Computed values

Mn2N3 (Pbca) | r2SCAN meta-GGA | conventional cell volume 263.0 Å³ | number of atoms in the cell 20
calcite-type FeBO3 (R-3c) | rev-vdW-DF2 | conventional cell volume (hexagonal axes, 30 atoms) 269.1 Å³
InGa<sub>5</sub>AsSb<sub>5</sub> (P3m1) | r2SCAN meta-GGA | conventional cell volume (12 atoms) 345.7 Å³
CaYMg<sub>2</sub> (Fm-3m) | r2SCAN meta-GGA | conventional cell volume 468.2 Å³ | number of formula units Z 4
CdF<sub>2</sub> (Pnma) | HSE06 hybrid DFT | conventional cell volume (12 atoms) 149.6 Å³
hexagonal FeInO<sub>3</sub> | r2SCAN+U+rVV10 | conventional cell volume (10 atoms) 117.3 Å³
Mg4CuGa (I422) | WC | conventional cell volume (12 atoms) 226.4 Å³
Ba2MgS3 (Immm) | WC | conventional cell volume 328.1 Å³ | number of formula units Z 2
ordered Hf<sub>0.5</sub>Zr<sub>0.5</sub>O<sub>2</sub> (I4<sub>1</sub>/a) | DFT (PBE) | conventional cell volume 271.1 Å³ | number of atoms in the cell 24
InGeTe (R-3m) | r2SCAN+D3(BJ) | conventional cell volume (hexagonal axes) 561.4 Å³ | number of atoms in the cell 18 | volume per atom 31.19 Å³
W<sub>2</sub>S<sub>2</sub>TeSe (Imm2) | r2SCAN+D3(BJ) | conventional cell volume 490.7 Å³ | number of formula units Z 4
wurtzite ZnSe | DFT (PBEsol) | conventional cell volume (Z = 2) 89.69 Å³
Ba3Mn4Si16 (I4/mmm) | DFT (PBE) | conventional cell volume (46 atoms) 841.3 Å³
LaCuSi (P6<sub>3</sub>/mmc) | r2SCAN+rVV10 | conventional cell volume (Z = 2) 127.7 Å³
Sc<sub>4</sub>PtAl (F-43m) | r2SCAN meta-GGA | conventional cell volume (Z = 16) 2046 Å³
Cs<sub>4</sub>PbSn<sub>3</sub>Cl<sub>12</sub> (Im-3m) | r2SCAN+rVV10 | conventional cell volume 1366 Å³ | number of formula units Z 2
Pb<sub>3</sub>SnTe<sub>4</sub> (P4/mmm) | GFN1-xTB (tight binding) | conventional cell volume (Z = 1) 231.3 Å³
BiBr<sub>3</sub> (C2/m) | optB86b-vdW | conventional cell volume (16 atoms) 566.6 Å³
Ca<sub>3</sub>Cr<sub>2</sub>Si<sub>3</sub>O<sub>12</sub> garnet | r2SCAN+U | conventional cell volume 1731 Å³ | number of formula units Z 8 | volume per atom 10.82 Å³
RbScZnCl<sub>6</sub> (P312) | r2SCAN meta-GGA | conventional cell volume (Z = 1) 264.9 Å³ | volume per atom 29.43 Å³
ScAu<sub>2</sub>Zn<sub>3</sub> (P6/mmm) | r2SCAN meta-GGA | conventional cell volume (Z = 1) 101.4 Å³
Cu2ZnSiS2Te2 (C2) | HSE06 hybrid DFT | conventional cell volume (16 atoms) 355.9 Å³
La<sub>2</sub>NbCrGe<sub>6</sub> (P-3m1) | DFT (PBEsol) | conventional cell volume (Z = 1) 191.3 Å³
Mo4InB2P (P-6m2) | DFT (PBEsol) | conventional cell volume (Z = 1) 109.3 Å³
C<sub>5</sub>H<sub>6</sub>N<sub>2</sub>O<sub>2</sub>S (P-1) | r2SCAN+rVV10 | conventional cell volume (32 atoms) 308.2 Å³
In<sub>2</sub>GaBN<sub>4</sub> (Cm) | GFN1-xTB (tight binding) | conventional cell volume (16 atoms) 206.5 Å³
NbNi (R-3m) | r2SCAN meta-GGA | conventional cell volume (hexagonal axes) 1094 Å³ | number of atoms in the cell 78
Na<sub>6</sub>MnBr<sub>8</sub> (Fm-3m) | r2SCAN+U+rVV10 | conventional cell volume (Z = 4) 1607 Å³ | volume per atom 26.79 Å³
hexagonal InGaO<sub>3</sub> (P6<sub>3</sub>/mmc) | DFT-LDA | conventional cell volume 112.7 Å³ | number of atoms in the cell 10 | volume per atom 11.27 Å³
Sr2Pd4As3 (I-4m2) | PET-OMAD-S (machine-learned potential) | conventional cell volume (18 atoms) 366.1 Å³
In<sub>4</sub>Se<sub>5</sub> (Pbcm) | r2SCAN+rVV10 | conventional cell volume 1050 Å³ | number of atoms in the cell 36
Ag<sub>2</sub>MoO<sub>4</sub> (Fd-3m) | r2SCAN+U | conventional cell volume 805.3 Å³ | number of formula units Z 8 | volume per atom 14.38 Å³